First-principles data

tetragonal Th₃Ni₂B₂C₃ [I4/mmm, #139] by r2SCAN => reflectance (450 nm) 43 %, reflectance (550 nm) 44 %, reflectance (633 nm) 42 %, reflectance (650 nm) 41 %
orthorhombic Pd₂IrTe₂ [Ibam, #72] by r2SCAN => reflectance (450 nm) 49 %, reflectance (550 nm) 54 %, reflectance (633 nm) 54 %, reflectance (650 nm) 55 %
Pt2AgSn [P4/mmm] by r2SCAN => reflectance (450 nm) 50 %, reflectance (550 nm) 52 %, reflectance (633 nm) 56 %, reflectance (650 nm) 57 %
monoclinic ThPo₂Cl₂ [C2/m, #12] by r2SCAN+rVV10 => reflectance (450 nm) 28 %, reflectance (550 nm) 31 %, reflectance (633 nm) 39 %, reflectance (650 nm) 40 %
tetragonal Ti₄Pd₅Zn [P4/mmm, #123] by r2SCAN => reflectance (450 nm) 46 %, reflectance (550 nm) 52 %, reflectance (633 nm) 58 %, reflectance (650 nm) 59 %
CrMnAs [P4/nmm] by r2SCAN => reflectance (450 nm) 42 %, reflectance (550 nm) 44 %, reflectance (633 nm) 45 %, reflectance (650 nm) 45 %
tetragonal BaZnBiAs [I4/mmm, #139] by r2SCAN+rVV10 => reflectance (450 nm) 36 %, reflectance (550 nm) 26 %, reflectance (633 nm) 37 %, reflectance (650 nm) 39 %
Ba2Pd4AgBi3 [P-4m2] by r2SCAN+rVV10 => reflectance (450 nm) 35 %, reflectance (550 nm) 45 %, reflectance (633 nm) 49 %, reflectance (650 nm) 49 %
marcasite-type cobalt diantimonide by r2SCAN => reflectance (450 nm) 55 %, reflectance (550 nm) 55 %, reflectance (633 nm) 52 %, reflectance (650 nm) 51 %
rhombohedral Hf₂CAs [R3m, #160] by r2SCAN => reflectance (450 nm) 42 %, reflectance (550 nm) 40 %, reflectance (633 nm) 38 %, reflectance (650 nm) 39 %
Y5SiBi4 [I4/m] by r2SCAN+rVV10 => reflectance (450 nm) 37 %, reflectance (550 nm) 33 %, reflectance (633 nm) 34 %, reflectance (650 nm) 34 %
Fe2Ni [Cmcm] by r2SCAN => reflectance (450 nm) 56 %, reflectance (550 nm) 59 %, reflectance (633 nm) 57 %, reflectance (650 nm) 58 %
hexagonal MnCuGa [P6₃/mmc, #194] by r2SCAN => reflectance (450 nm) 51 %, reflectance (550 nm) 52 %, reflectance (633 nm) 52 %, reflectance (650 nm) 52 %
rhombohedral Mg₄AuGa [R3̄m, #166] by r2SCAN => reflectance (450 nm) 61 %, reflectance (550 nm) 40 %, reflectance (633 nm) 73 %, reflectance (650 nm) 75 %
orthorhombic BaPt₂Ga₂ [Fddd, #70] by r2SCAN => reflectance (450 nm) 43 %, reflectance (550 nm) 44 %, reflectance (633 nm) 49 %, reflectance (650 nm) 50 %
orthorhombic La₃Mg₄Pd₄ [Immm, #71] by r2SCAN => reflectance (450 nm) 48 %, reflectance (550 nm) 53 %, reflectance (633 nm) 59 %, reflectance (650 nm) 61 %
tetragonal YCu₂Si₂ [P4/nmm, #129] by r2SCAN => reflectance (450 nm) 54 %, reflectance (550 nm) 50 %, reflectance (633 nm) 49 %, reflectance (650 nm) 50 %
orthorhombic MgAg₂Au₃ [Cmmm, #65] by r2SCAN => reflectance (450 nm) 70 %, reflectance (550 nm) 75 %, reflectance (633 nm) 83 %, reflectance (650 nm) 84 %
triclinic AgSF [P1̄, #2] by r2SCAN => reflectance (450 nm) 30 %, reflectance (550 nm) 42 %, reflectance (633 nm) 42 %, reflectance (650 nm) 43 %
tetragonal Mg₂Pd₉Ag [P4/mmm, #123] by r2SCAN => reflectance (450 nm) 61 %, reflectance (550 nm) 60 %, reflectance (633 nm) 64 %, reflectance (650 nm) 65 %
YCoSi3 [Cmmm] by r2SCAN => reflectance (450 nm) 45 %, reflectance (550 nm) 42 %, reflectance (633 nm) 42 %, reflectance (650 nm) 42 %
cubic Rh₃Sb [Pm3̄m, #221] by r2SCAN => reflectance (450 nm) 69 %, reflectance (550 nm) 67 %, reflectance (633 nm) 68 %, reflectance (650 nm) 68 %
cubic Hf₆In₂N [Fm3̄m, #225] by r2SCAN => reflectance (450 nm) 47 %, reflectance (550 nm) 47 %, reflectance (633 nm) 49 %, reflectance (650 nm) 51 %
tetragonal LiIrSb [P4/nmm, #129] by r2SCAN => reflectance (450 nm) 40 %, reflectance (550 nm) 46 %, reflectance (633 nm) 46 %, reflectance (650 nm) 46 %
YPtZn [Cmcm] by r2SCAN => reflectance (450 nm) 40 %, reflectance (550 nm) 53 %, reflectance (633 nm) 59 %, reflectance (650 nm) 59 %
Ba2Mg4GeSi3 [P-4m2] by r2SCAN => reflectance (450 nm) 48 %, reflectance (550 nm) 41 %, reflectance (633 nm) 35 %, reflectance (650 nm) 34 %
tetragonal Rh₅Zn₂Sn [I4/mmm, #139] by r2SCAN => reflectance (450 nm) 63 %, reflectance (550 nm) 65 %, reflectance (633 nm) 65 %, reflectance (650 nm) 65 %
tetragonal SrLaRu₂Si₂ [P4mm, #99] by r2SCAN => reflectance (450 nm) 37 %, reflectance (550 nm) 42 %, reflectance (633 nm) 43 %, reflectance (650 nm) 42 %
tetragonal Hf₂Ni₉Ge [P4/mmm, #123] by r2SCAN => reflectance (450 nm) 55 %, reflectance (550 nm) 60 %, reflectance (633 nm) 64 %, reflectance (650 nm) 65 %
K3Na4Hg4 [Immm] by r2SCAN => reflectance (450 nm) 81 %, reflectance (550 nm) 78 %, reflectance (633 nm) 74 %, reflectance (650 nm) 74 %
monoclinic Y₂C₂Te [C2/c, #15] by r2SCAN => reflectance (450 nm) 28 %, reflectance (550 nm) 30 %, reflectance (633 nm) 37 %, reflectance (650 nm) 39 %
Mg4InSn5 [P4/mmm] by r2SCAN => reflectance (450 nm) 82 %, reflectance (550 nm) 82 %, reflectance (633 nm) 76 %, reflectance (650 nm) 76 %